Computed values

We ran r2SCAN meta-GGA on PdCu6Zn2 in C2/m and found that its convex hull distance ΔE_hull is 36 meV per atom, its cohesion energy is 3.51 eV/atom, its electronic DOS g(EF) is 0.28 per eV per atom, its unrenormalised electronic heat capacity coefficient is 6.03 mJ/(mol K²) and its crystallographic density Dx is 9.30 g/cm3.
When orthorhombic ScZr2NiCu2Al3 in Amm2 is calculated with r2SCAN meta-GGA, the convex hull distance ΔE_hull is 4 meV per atom, the cohesion energy is 4.85 eV/atom, the electronic DOS g(EF) is 0.58 per eV per atom, the unrenormalised electronic heat capacity coefficient is 12.42 mJ/(mol K²) and the crystallographic density Dx is 5.60 g/cm3.
We ran r2SCAN+U on Li2V6O13 in C2/m and found that its convex hull distance ΔE_hull is 53 meV per atom, its electronic DOS g(EF) is 0.27 per eV per atom, its unrenormalised electronic heat capacity coefficient is 13.2 mJ/(mol K²) and its crystallographic density Dx is 3.75 g/cm3.
We ran r2SCAN meta-GGA on cubic RhPtAgSn in F-43m and found that its convex hull distance ΔE_hull is 83 meV per atom, its cohesion energy is 4.55 eV/atom, its electronic DOS g(EF) is 0.64 per eV per atom, its unrenormalised electronic heat capacity coefficient is 6.04 mJ/(mol K²), its crystallographic density Dx is 13.29 g/cm3 and its formation energy with SOC is -0.219 eV/atom.
We ran r2SCAN meta-GGA on orthorhombic Sr6Ga2Bi in Immm and found that its convex hull distance ΔE_hull is 62 meV per atom, its cohesion energy is 2.57 eV/atom, its electronic DOS g(EF) is 0.48 per eV per atom, its unrenormalised electronic heat capacity coefficient is 10.17 mJ/(mol K²), its crystallographic density Dx is 4.20 g/cm3 and its formation energy with SOC is -0.486 eV/atom.
We ran r2SCAN+U on monoclinic Pu2I5 in C2/c and found that its convex hull distance ΔE_hull is 29 meV per atom, its electronic DOS g(EF) is 1.15 per eV per atom, its unrenormalised electronic heat capacity coefficient is 18.90 mJ/(mol K²), its crystallographic density Dx is 6.85 g/cm3 and its N(EF) including spin-orbit coupling is 1.21 per eV per atom.
We ran r2SCAN meta-GGA on tetragonal Ca2NiCoN2 in P4_2/mnm and found that its convex hull distance ΔE_hull is 9 meV per atom, its cohesion energy is 4.58 eV/atom, its electronic DOS g(EF) is 0.23 per eV per atom, its unrenormalised electronic heat capacity coefficient is 3.30 mJ/(mol K²) and its crystallographic density Dx is 4.25 g/cm3.
We ran r2SCAN meta-GGA on cubic Sr4Au in Pm-3m and found that its convex hull distance ΔE_hull is 8 meV per atom, its cohesion energy is 2.47 eV/atom, its electronic DOS g(EF) is 0.71 per eV per atom, its unrenormalised electronic heat capacity coefficient is 8.40 mJ/(mol K²), its crystallographic density Dx is 3.80 g/cm3 and its formation energy with SOC is -0.353 eV/atom.
We ran r2SCAN meta-GGA on Sc4Pd5Cu in P4/mmm and found that its convex hull distance ΔE_hull is 37 meV per atom, its cohesion energy is 4.85 eV/atom, its electronic DOS g(EF) is 0.56 per eV per atom, its unrenormalised electronic heat capacity coefficient is 13.2 mJ/(mol K²) and its crystallographic density Dx is 7.64 g/cm3.
When tetragonal Rb2YbNb2O7 in I4/mmm is calculated with r2SCAN meta-GGA, the convex hull distance ΔE_hull is 24 meV per atom, the cohesion energy is 5.85 eV/atom, the electronic DOS g(EF) is 0.46 per eV per atom, the unrenormalised electronic heat capacity coefficient is 13.1 mJ/(mol K²), the crystallographic density Dx is 5.99 g/cm3 and the formation energy with SOC is -2.826 eV/atom.
We ran r2SCAN meta-GGA on orthorhombic Zr4N in Cmce and found that its convex hull distance ΔE_hull is 0.0 meV per atom, its cohesion energy is 6.34 eV/atom, its electronic DOS g(EF) is 0.55 per eV per atom, its unrenormalised electronic heat capacity coefficient is 6.55 mJ/(mol K²) and its crystallographic density Dx is 6.44 g/cm3.
We ran r2SCAN meta-GGA on tetragonal V4Rh5In in P4/mmm and found that its convex hull distance ΔE_hull is 49 meV per atom, its cohesion energy is 5.24 eV/atom, its electronic DOS g(EF) is 0.69 per eV per atom, its unrenormalised electronic heat capacity coefficient is 16.2 mJ/(mol K²) and its crystallographic density Dx is 9.73 g/cm3.
When orthorhombic EuAg in Pnma is calculated with r2SCAN meta-GGA, the convex hull distance ΔE_hull is 0.0 meV per atom, the cohesion energy is 2.82 eV/atom, the electronic DOS g(EF) is 0.71 per eV per atom, the unrenormalised electronic heat capacity coefficient is 3.34 mJ/(mol K²) and the crystallographic density Dx is 7.48 g/cm3.
We ran r2SCAN meta-GGA on tetragonal LaRh2Al2 in I4/mmm and found that its convex hull distance ΔE_hull is 85 meV per atom, its cohesion energy is 5.30 eV/atom, its electronic DOS g(EF) is 0.52 per eV per atom, its unrenormalised electronic heat capacity coefficient is 6.10 mJ/(mol K²) and its crystallographic density Dx is 7.04 g/cm3.
When monoclinic Ba3AuIn3 in C2/m is calculated with r2SCAN meta-GGA, the convex hull distance ΔE_hull is 74 meV per atom, the cohesion energy is 2.99 eV/atom, the electronic DOS g(EF) is 0.65 per eV per atom, the unrenormalised electronic heat capacity coefficient is 10.71 mJ/(mol K²), the crystallographic density Dx is 6.28 g/cm3 and the formation energy with SOC is -0.604 eV/atom.
We ran r2SCAN meta-GGA on tetragonal SmRh2Ge2 in I4/mmm and found that its convex hull distance ΔE_hull is 0.0 meV per atom, its electronic DOS g(EF) is 0.52 per eV per atom, its unrenormalised electronic heat capacity coefficient is 6.10 mJ/(mol K²) and its crystallographic density Dx is 9.38 g/cm3.
When monoclinic Ca2YPtO6 in P2_1/c is calculated with r2SCAN meta-GGA, the convex hull distance ΔE_hull is 54 meV per atom, the cohesion energy is 5.58 eV/atom, the electronic DOS g(EF) is 0.44 per eV per atom, the unrenormalised electronic heat capacity coefficient is 10.3 mJ/(mol K²), the crystallographic density Dx is 5.95 g/cm3 and the formation energy with SOC is -2.502 eV/atom.
We ran r2SCAN meta-GGA on monoclinic PdPtCu3 in C2/m and found that its convex hull distance ΔE_hull is 26 meV per atom, its cohesion energy is 4.42 eV/atom, its electronic DOS g(EF) is 0.41 per eV per atom, its unrenormalised electronic heat capacity coefficient is 4.75 mJ/(mol K²), its crystallographic density Dx is 12.55 g/cm3 and its formation energy with SOC is -0.117 eV/atom.
We ran r2SCAN meta-GGA on triclinic CoNi2Pt6 in P-1 and found that its convex hull distance ΔE_hull is 45 meV per atom, its cohesion energy is 5.44 eV/atom, its electronic DOS g(EF) is 0.92 per eV per atom, its unrenormalised electronic heat capacity coefficient is 19.62 mJ/(mol K²), its crystallographic density Dx is 17.71 g/cm3 and its formation energy with SOC is -0.081 eV/atom.
When tetragonal SrMg6Al2 in P4/mmm is calculated with r2SCAN meta-GGA, the convex hull distance ΔE_hull is 21 meV per atom, the cohesion energy is 2.22 eV/atom, the electronic DOS g(EF) is 0.35 per eV per atom, the unrenormalised electronic heat capacity coefficient is 7.38 mJ/(mol K²) and the crystallographic density Dx is 2.18 g/cm3.
When rhombohedral MgPd4Ga3 in R3 is calculated with r2SCAN meta-GGA, the convex hull distance ΔE_hull is 13 meV per atom, the cohesion energy is 4.00 eV/atom, the electronic DOS g(EF) is 0.40 per eV per atom, the unrenormalised electronic heat capacity coefficient is 7.60 mJ/(mol K²) and the crystallographic density Dx is 9.12 g/cm3.
We ran r2SCAN meta-GGA on Ag2Ga2Bi in I4/mmm and found that its convex hull distance ΔE_hull is 139 meV per atom, its cohesion energy is 2.62 eV/atom, its electronic DOS g(EF) is 0.39 per eV per atom, its unrenormalised electronic heat capacity coefficient is 4.55 mJ/(mol K²), its crystallographic density Dx is 9.08 g/cm3 and its formation energy with SOC is 0.127 eV/atom.
When monoclinic Ba4PdIn in C2/c is calculated with r2SCAN meta-GGA, the convex hull distance ΔE_hull is 53 meV per atom, the cohesion energy is 2.84 eV/atom, the electronic DOS g(EF) is 0.63 per eV per atom, the unrenormalised electronic heat capacity coefficient is 8.88 mJ/(mol K²) and the crystallographic density Dx is 4.89 g/cm3.
We ran r2SCAN meta-GGA on rhombohedral ThRhH6 in R-3m and found that its convex hull distance ΔE_hull is 0.0 meV per atom, its cohesion energy is 3.59 eV/atom, its electronic DOS g(EF) is 0.25 per eV per atom, its unrenormalised electronic heat capacity coefficient is 4.64 mJ/(mol K²), its crystallographic density Dx is 8.16 g/cm3 and its formation energy with SOC is -0.416 eV/atom.
We ran r2SCAN+U+rVV10 on monoclinic In3Cr2Cl7 in C2/m and found that its convex hull distance ΔE_hull is 24 meV per atom, its electronic DOS g(EF) is 0.07 per eV per atom, its unrenormalised electronic heat capacity coefficient is 2.0 mJ/(mol K²) and its crystallographic density Dx is 3.85 g/cm3.
We ran r2SCAN+rVV10 on monoclinic SbP2 in C2/m and found that its convex hull distance ΔE_hull is 53 meV per atom, its cohesion energy is 3.24 eV/atom, its electronic DOS g(EF) is 0.09 per eV per atom, its unrenormalised electronic heat capacity coefficient is 0.66 mJ/(mol K²), its crystallographic density Dx is 4.12 g/cm3 and its formation energy with SOC is 0.054 eV/atom.
We ran r2SCAN meta-GGA on rhombohedral CaGeSi in R3m and found that its convex hull distance ΔE_hull is 20 meV per atom, its cohesion energy is 4.03 eV/atom, its electronic DOS g(EF) is 0.17 per eV per atom, its unrenormalised electronic heat capacity coefficient is 1.20 mJ/(mol K²) and its crystallographic density Dx is 3.37 g/cm3.
When orthorhombic YAgInSn in Pmmm is calculated with r2SCAN meta-GGA, the convex hull distance ΔE_hull is 52 meV per atom, the cohesion energy is 3.63 eV/atom, the electronic DOS g(EF) is 0.31 per eV per atom, the unrenormalised electronic heat capacity coefficient is 2.92 mJ/(mol K²), the crystallographic density Dx is 7.70 g/cm3 and the formation energy with SOC is -0.464 eV/atom.
When tetragonal TiRhPdZn in I-4m2 is calculated with r2SCAN meta-GGA, the convex hull distance ΔE_hull is 19 meV per atom, the cohesion energy is 4.65 eV/atom, the electronic DOS g(EF) is 0.34 per eV per atom, the unrenormalised electronic heat capacity coefficient is 3.24 mJ/(mol K²) and the crystallographic density Dx is 9.43 g/cm3.
When hexagonal Ce4OS6 in P6_3mc is calculated with r2SCAN meta-GGA, the convex hull distance ΔE_hull is 12 meV per atom, the cohesion energy is 5.79 eV/atom, the electronic DOS g(EF) is 1.32 per eV per atom, the unrenormalised electronic heat capacity coefficient is 34.2 mJ/(mol K²) and the crystallographic density Dx is 5.26 g/cm3.
We ran r2SCAN meta-GGA on Cr4Mn5Al in P4/mmm and found that its convex hull distance ΔE_hull is 34 meV per atom, its cohesion energy is 3.41 eV/atom, its electronic DOS g(EF) is 0.61 per eV per atom, its unrenormalised electronic heat capacity coefficient is 14.3 mJ/(mol K²) and its crystallographic density Dx is 5.96 g/cm3.
When orthorhombic VCo2Pt3 in Cmmm is calculated with r2SCAN meta-GGA, the convex hull distance ΔE_hull is 50 meV per atom, the cohesion energy is 5.52 eV/atom, the electronic DOS g(EF) is 0.71 per eV per atom, the unrenormalised electronic heat capacity coefficient is 10.02 mJ/(mol K²), the crystallographic density Dx is 15.24 g/cm3 and the formation energy with SOC is -0.315 eV/atom.